DFT results

1. Rb2KNbO4 in I-42m: DFT-r2SCAN cell volume V 375.4 Å³, number of formula units Z 2